| compound | symmetry | system | functional | remark | result |
|---|---|---|---|---|---|
| BaTi5O11 | P2_1/c, No. 14 | interstitial H atom (H_{i}), growth conditions giving the lowest defect formation energy | r²SCAN with HSE06 band edges | further charges may be stable | charge-state +1 formation energy (E_F at the VB maximum) -2.49 eV |
| MgTi2O2(PO4)2 | P2_1/c, No. 14 | O-site N (N_{O}), 4e (0.26, 0.51, 0.18), under optimal growth conditions for forming this defect | r²SCAN with HSE06 band edges | - | charge-state 0 formation energy (E_F at the VB maximum) 2.52 eV; charge-state -1 formation energy (E_F at the VB maximum) 4.85 eV |